At the r2SCAN level, triclinic CaCuF6 (P-1) shows a distance to the next valence band of its spin of 0.48 eV.

According to r2SCAN+U, CoVAsO6 (P-31c) has a distance to the next valence band of its spin of 0.03 eV.

According to r2SCAN+rVV10, triclinic C10H17Cl3CuN4O (P-1) has a distance to the next valence band of its spin of 0.29 eV.

According to r2SCAN, orthorhombic RbPtO2 (Cmcm) has a distance to the next valence band of its spin of 0.02 eV.